Computed values

Sc3NiCuSi (P2_1/m), spin polarisation off / DFT (r2SCAN) / ΔHf -0.5 eV/atom
BaSrZrSnO6 (Pmmm) / DFT (PBEsol) (remark: doubtful) / electron band mass 0.40 m0
Ba3InSe4Br (I4/mcm) / r2SCAN+rVV10 / cell volume per atom 31 A^3/atom
hexagonal perovskite Ba5Nb4O15 / DFT (r2SCAN) / density 6.24 g/cm^3 / energy relative to competing phases -42 meV/atom / atomisation energy per atom 6.48 eV/atom
Be4SiN4 (P-43m) / DFT (r2SCAN) / density 3.06 g/cm^3 / energy relative to competing phases 129 meV/atom / atomisation energy per atom 5.51 eV/atom
double perovskite Cs2NaScCl6 (Fm-3m) / HSE06+D3 / ΔHf -2.4 eV/atom
Sr2ZnO2Br2 (I4/mmm) / HSEsol / calculated minimum direct band gap 4.71 eV / density 5.28 g/cm^3 / energy relative to competing phases 14 meV/atom
Zn2SSe (P3m1), -1% (0001) biaxial strain / DFT (PBEsol) / cell volume per atom 20 A^3/atom
CaMg2Bi2 (P-3m1) / PET-OMAD-S (machine-learned potential) / Voigt–Reuss–Hill shear modulus 23.87 GPa / VRH Young's modulus 58.47 GPa / c11 68.32 GPa / c12 22.66 GPa / c13 19.00 GPa / c33 61.60 GPa
Ca2PI (R-3m), under 8 GPa pressure / DFT (PBEsol) / lowest zone-centre optic mode frequency (negative when imaginary) 114.5 cm⁻¹ / κl,avg (300 K) 6.998 W/m-K / lattice thermal conductivity perpendicular to the c axis at room temperature 7.216 W/m-K / lattice thermal conductivity parallel to c (300 K) 6.563 W/m-K / directionally averaged lattice thermal conductivity at room temperature without isotope scattering 7.022 W/m-K
HgZnAsO4 (C2/m) / r2SCAN+rVV10 / magnetization M 0.0 μ_B/atom
Hg9(BO3)2 (R-3) / DFT (PBEsol) / calculated band-gap energy 1.7 eV
CaPd2Tl (P6_3/mmc) / DFT (PBE) / cell volume per atom 21 A^3/atom
BaCd (Pm-3m) / DFT (PBEsol) / cell volume per atom 36 A^3/atom
Li2TiF6 (P-31m) / r2SCAN+rVV10 / maximum eigenvalue of the hole effective-mass tensor 12.12 m0 / splitting between the top two valence bands at the VBM 0.16 eV / minimum energy separation to the next conduction band for states near the CBM 0.00 eV / minimum splitting between the top two valence bands near the VBM 0.00 eV
WS2 containing 10^17.5 Nb atoms/cm³, grown at 575 °C and anion richness 0.7 (0 = anion-poor, 1 = anion-rich) / r2SCAN / log10 of the free hole concentration p in cm⁻³ 17.17 / acceptor binding energy 0.110 eV / log₁₀ of the solubility C_sol in cm⁻³ 20.39 / chemical potential excess over saturation -1.04 eV
Ca2Ni3Be (R-3m) / DFT (r2SCAN) / density 4.94 g/cm^3 / energy relative to competing phases 135 meV/atom / atomisation energy per atom 3.73 eV/atom / electronic DOS g(EF) 0.34 per eV per atom
Ti2CrAl5 (I4/mmm) / DFT (PBE) / density 3.81 g/cm^3 / energy relative to competing phases 64 meV/atom / atomisation energy per atom 4.28 eV/atom / electronic DOS g(EF) 0.56 per eV per atom
K2O (Pnma) / HSE06+D3 / calculated band-gap energy 4.1 eV
CaLuC4 (C2/m) / DFT (r2SCAN) / transparency bandwidth above the lowest plasmon energy 1.09 eV / energy width of the hyperbolic regime 0.56 eV / chroma C* 64 / L* colour parameter 77 / colour coordinate a* 5 / b* value 64
zinc-blende AlP (F-43m) / DFT (PBEsol) / Poisson's ratio (Voigt–Reuss–Hill average) 0.276 / longitudinal wave velocity of the polycrystalline aggregate 7.942 km/s / speed of sound (shear waves, polycrystal) 4.418 km/s / θD from the mean sound velocity 535.5 K; vs expt.: Debye temperature = 687 K (300 K)
cubic Laves phase TaBe2 / DFT (PBEsol) / lowest zone-centre optic mode frequency (negative when imaginary) 172.3 cm⁻¹ / EPC constant λ 0.336 / electronic mean free path at room temperature 4.745 nm
MoW3 (Fm-3m) / PET-OMAD-S (machine-learned potential) / bulk modulus 287 GPa
MoCoP (Pnma) / DFT (r2SCAN) / density 8.61 g/cm^3 / energy relative to competing phases -84 meV/atom / atomisation energy per atom 5.14 eV/atom / electronic DOS g(EF) 0.36 per eV per atom
NaCa2In (Fm-3m) / the RPA on formation and cohesion (on PBEsol's orbitals) / atomisation energy per atom within the random phase approximation (RPA) 1.86 eV/atom
SrSnP (P4/nmm), (110) surface, 9.2 Å film / DFT (LDA) / DOS near EF (about ±0.2 eV) 0.259 states/eV per atom
Nb3Mo3Co7 (R3m) / DFT (LDA) (remark: without LO-TO splitting) / highest Γ-point phonon frequency 357 cm⁻¹
Tl4Ca3F12 (R-3m) / DFT (r2SCAN) / magnetization M 0.0 μ_B/atom
TbZn (Pm-3m) / PBEsol, quasi-harmonic to first order / linear thermal expansivity α averaged from 300 K to 1000 K using the PBEsol functional 12.8 ppm/K / PBEsol coefficient of linear thermal expansion (CLTE) at room temperature, averaged over the three axes 12.3 ppm/K / Grüneisen γ (PBEsol, 300 K) 1.25 / PBEsol thermal pressure coefficient at room temperature 2.40 MPa/K
Ca4Ni2RuC5 (C2/m) / DFT (r2SCAN) (remark: the magnetic order is undecided) / magnetization M 0.0 μ_B/atom
HfZr2C3 (I4/mmm) / DFT (PBEsol) / DOS near EF (about ±0.2 eV) 0.142 states/eV per atom / intraband plasma frequency ωp (isotropic average) 3.047 eV / Drude ħω_p (ab-plane component) 3.041 eV / unscreened plasma frequency along c 3.060 eV / ρ0λ averaged over transport directions 33.78 10⁻¹⁶ Ω m² / ab-plane ρ × λ 33.98 10⁻¹⁶ Ω m²
Li2ZnGeO4 (Pmn2_1) / hybrid DFT (HSE06) / calculated minimum direct band gap 5.04 eV